First-principles data

## cubic YbH₂
r²SCAN results
small-sphere absorption in water over the 400–700 nm range: 15 μm²/μm³
small-sphere absorption in water over the 700–1350 nm range: 31 μm²/μm³

## Rh₂LiSi (Fm3̄m)
r²SCAN results
small-sphere absorption in water over the 400–700 nm range: 19 μm²/μm³
small-sphere absorption in water over the 700–1350 nm range: 7.8 μm²/μm³

## In₇Pt₂Ca (I4/mmm)
r²SCAN results
small-sphere absorption in water over the 400–700 nm range: 15 μm²/μm³
small-sphere absorption in water over the 700–1350 nm range: 3.5 μm²/μm³

## Sc4Pt2CuAu (R-3m)
r²SCAN results
small-sphere absorption in water over the 400–700 nm range: 29 μm²/μm³
small-sphere absorption in water over the 700–1350 nm range: 6.5 μm²/μm³

## Cu₃Pd₄Si (I4/mmm)
r²SCAN results
small-sphere absorption in water over the 400–700 nm range: 21 μm²/μm³
small-sphere absorption in water over the 700–1350 nm range: 5.1 μm²/μm³

## Cu₄Hf₂ScGe₄ (Immm)
r²SCAN results
small-sphere absorption in water over the 400–700 nm range: 11 μm²/μm³
small-sphere absorption in water over the 700–1350 nm range: 5.4 μm²/μm³

## Ag2Au2In (C2/m)
r²SCAN results
small-sphere absorption in water over the 400–700 nm range: 22 μm²/μm³
small-sphere absorption in water over the 700–1350 nm range: 1.8 μm²/μm³

## Sn₃Mg₅Sr (Cmcm)
r²SCAN results
small-sphere absorption in water over the 400–700 nm range: 7.9 μm²/μm³
small-sphere absorption in water over the 700–1350 nm range: 1.7 μm²/μm³